DFT results

With PBEsol with spin–orbit coupling, we obtain for PaAs (Fm-3m) an electron phonon coupling lambda of 0.09, a three lowest branches share of lambda of 81 %, a superconducting temperature of 0.00 K, a superconducting temperature anisotropic of 0.00 K, a Sommerfeld coefficient with phonon enhancement of 7.3 mJ/(K² mol of formula units) and a states of both spins at Fermi level of 1.43 per eV per atom.
Calculations on DyAl (Pbcm) with DFT (r2SCAN) yield an electron phonon coupling lambda of 0.31, a three lowest branches share of lambda of 11 %, a superconducting temperature without 4f moments of 0.00 K, a superconducting temperature anisotropic without 4f moments of 0.00 K, a Sommerfeld coefficient with phonon enhancement of 3.2 mJ/(K² mol of formula units) and a states of both spins at Fermi level of 0.52 per eV per atom.
With DFT (r2SCAN), we obtain for ThCoGa (P-62m) an electron phonon coupling lambda of 0.48, a three lowest branches share of lambda of 18 %, a superconducting temperature of 0.76 K, a superconducting temperature anisotropic of 0.78 K, a superconducting temperature by McMillan's formula of 0.86 K and a superconducting temperature by Allen and Dynes formula of 0.87 K.
With DFT (r2SCAN), we obtain for BaNiSn3 (I4mm) an electron phonon coupling lambda of 0.33, a three lowest branches share of lambda of 25 %, a superconducting temperature of 0.00 K, a superconducting temperature anisotropic of 0.00 K, a Sommerfeld coefficient with phonon enhancement of 6.2 mJ/(K² mol of formula units) and a states of both spins at Fermi level of 0.40 per eV per atom.